Computed values

With PBE, we obtain for Mn3CoNi4 (Cmmm) (remark: doubtful; another spin order may be lower) a magnetic moment of 14.70 μB per formula unit.

With r²SCAN, we obtain for Sn7Ba4K2Sb2O24 (P-1, No. 2) a magnetic moment of 0.00 μB per formula unit.

With r²SCAN, we obtain for Zr2LiN3 (C2/c, No. 15) a magnetic moment of 0.00 μB per formula unit.

Calculations on TiV12Mo6 (P-1) with r²SCAN yield a magnetic moment of 0.91 μB per formula unit.

Calculations on MnLi2Br4 (Cmmm, No. 65) with PBEsol+SOC (remark: other calculations of this phase find no net moment) yield a magnetic moment of 5.00 μB per formula unit.

Calculations on Ti2Co8NiGa (P3m1) with r²SCAN (remark: doubtful; another spin order may be lower) yield a magnetic moment of 10.82 μB per formula unit.

Calculations on PdCo4Pt2 (R3m, No. 160) with r²SCAN (remark: another spin order may be lower) yield a magnetic moment of 8.50 μB per formula unit.

Calculations on BiScSr (I4/mmm, No. 139) with r2SCAN+rVV10 yield a magnetic moment of 0.83 μB per formula unit.

With r2SCAN+rVV10, we obtain for arsenopyrite-type FeAsSe a magnetic moment of 0.00 μB per formula unit.

With r²SCAN, we obtain for FeLi3Si2O7 (P2_1, No. 4) a magnetic moment of 0.00 μB per formula unit.

With r2SCAN+U, we obtain for NiCoScF7 (P-1) (remark: the magnetic order is undecided) a magnetic moment of 3.0 μB per formula unit.

Calculations on BaTiO3 (Amm2) with HSE06 yield a magnetic moment of 0.00 μB per formula unit.

Calculations on PtAl4Ge5 (P-3m1) with r²SCAN yield a magnetic moment of 0.00 μB per formula unit.

With r2SCAN+rVV10, we obtain for half-Heusler NbRuSb (F-43m) a magnetic moment of 0.00 μB per formula unit.

Calculations on SnLuKO4 (P2_1/c, No. 14) with r2SCAN+rVV10 yield a magnetic moment of 0.00 μB per formula unit.

With PBE, we obtain for Co2Ir2P (Ccc2, No. 37) (remark: another spin order may be lower) a magnetic moment of 3.29 μB per formula unit.

With r²SCAN, we obtain for ZrCsTe2 (P6_3/mmc, No. 194) a magnetic moment of 0.00 μB per formula unit.

Calculations on Sr2CaWO6 (P21/c) with HSE06 yield a magnetic moment of 0.00 μB per formula unit.

Calculations on InPtTb (P-62m, No. 189) with r²SCAN (remark: 4f moments left out) yield a magnetic moment of 0.00 μB per formula unit.

With r2SCAN+rVV10, we obtain for Ga10Zn3As4Te12 (P-43n, No. 218) a magnetic moment of 0.00 μB per formula unit.

Calculations on Co2Al3 (I4/mmm) with v2-sregTM (remark: other calculations of this phase find no net moment) yield a magnetic moment of 1.13 μB per formula unit.

With r²SCAN, we obtain for AuPt3 (R3m, No. 160) (remark: the magnetic order is undecided) a magnetic moment of 0.62 μB per formula unit.

Calculations on Co6BSnPb (F-43m, No. 216) with mTASK (remark: another spin order may be lower) yield a magnetic moment of 9.18 μB per formula unit.

Calculations on Ba2MoO5 (Pnma) with r2SCAN+U yield a magnetic moment of 0.00 μB per formula unit.

Calculations on Hg2PoTe (Pbam, No. 55) with r2SCAN+rVV10 yield a magnetic moment of 0.00 μB per formula unit.

With r2SCAN+rVV10, we obtain for Fe4S3 (Cmcm, No. 63) a magnetic moment of 0.00 μB per formula unit.

Calculations on UCu2Si2 (P4/nmm) with PBEsol (remark: another spin order may be lower) yield a magnetic moment of 2.16 μB per formula unit.

Calculations on Ni2K3O4 (Cmcm, No. 63) with r2SCAN+U (remark: the magnetic order is undecided) yield a magnetic moment of 1.00 μB per formula unit.

Calculations on AlFe2Sc2 (Immm, No. 71) with r²SCAN (remark: other calculations of this phase find no net moment) yield a magnetic moment of 2.94 μB per formula unit.

With r²SCAN, we obtain for Nb5K3O10 (C2, No. 5) a magnetic moment of 0.00 μB per formula unit.

Calculations on Al13Ba7 (P-3m1, No. 164) with r²SCAN yield a magnetic moment of 0.00 μB per formula unit.

Calculations on Co2As (dicobalt arsenide) (P4/nmm, No. 129) with r²SCAN (remark: other calculations of this phase find no net moment) yield a magnetic moment of 1.35 μB per formula unit.